Compound; Space group; Functional; Volume of the conventional unit cell (Z = 1) [Å³]; Volume per atom [Å³]
Li2Ni12P7; P-6; r²SCAN+rVV10; 240.9; 11.47